First-principles data

crystal; space group; theory; band center of the strongest IR absorption [cm^-1]; band strength A of the most intense IR absorption [km/mol]; total infrared intensity [km/mol]; frequency of the highest polar LO mode [cm^-1]
GaP3O9; Cc; r2SCAN; 1106; 1662; 10879; 1342
MgF2 (magnesium fluoride); I41/amd; r2SCAN; 473; 406; 777; 632
InTiF6 (indium titanium fluoride); P-1; r²SCAN+U and HSE06; 515; 762; 2744; 664
LiSr2Al(CN2)4; C2/c; r2SCAN; 2124; 11024; 16283; 2267
(NH4)2VOF4; Pna21; r²SCAN+U+rVV10 and HSE06; 3282; 1012; 10644; 3460
Sr3Ta2VO9 (strontium tantalum vanadium oxide); P-3m1; r²SCAN+U and HSE06; 594; 3087; 16072; 856
ZnGaAlTe4 (zinc gallium aluminum telluride); I-4; r²SCAN+rVV10 and r²SCAN; 300; 536; 1415; 334
CaAu2GeS4; I222; r²SCAN+rVV10 and r²SCAN; 268; 528; 1687; 390
Ag2Sc2SnS6 (silver scandium tin sulfide); C2/m; r2SCAN; 206; 2091; 5916; 364
SrAg6F8 (strontium silver fluoride); R-3; r2SCAN; 211; 716; 2573; 364
Ca4Al6O12(SO4); I-4; r2SCAN; 849; 3291; 16414; 1151
CaSn2Se3 (calcium tin selenide); Immm; r²SCAN+rVV10 and r²SCAN; 1; 1458; 3780; 219
Sr4BiNTe; I4mm; r²SCAN+rVV10 and r²SCAN; 313; 2551; 4311; 375
ZrNb3O6 (zirconium niobium oxide); R-3; r2SCAN; 640; 5057; 12382; 775
calcite-type FeBO3; -; r²SCAN+U and HSE06; 1210; 3126; 5613; 1377
CdAlSbTe; R3m; r²SCAN+rVV10 and r²SCAN; 305; 373; 790; 321
GaSnIrS2 (gallium tin iridium sulfide); Cm; r2SCAN; 200; 422; 1361; 360
orthorhombic Sr2Si; Pnma; r2SCAN; 166; 550; 1816; 252
C4H12O14P2Zn; P-1; r²SCAN+rVV10 and r²SCAN; 2885; 6886; 28814; 3594
YScIn2O6 (yttrium scandium indium oxide); R3; r2SCAN; 399; 3098; 8643; 641
FeB2 (iron boride); Pnma; r2SCAN; 554; 1857; 6628; 947
Zn2Ge2AsP3; C2; r2SCAN; 337; 399; 1743; 393
Na2BaSi2O6; P21; r2SCAN; 988; 741; 5879; 1100
zinc-blende MnSe; F-43m; r²SCAN and HSE06; 215; 332; 332; 259